First-principles data

At the r2SCAN level, Ga8O5(BO4)(BO3)3 (Cm) shows a bulk elastic modulus of 145 GPa.
At the r2SCAN level, Sr2MgSe3 (P-3m1, No. 164) (at the lattice parameters of Sr2MgS3) shows a bulk elastic modulus of 83 GPa.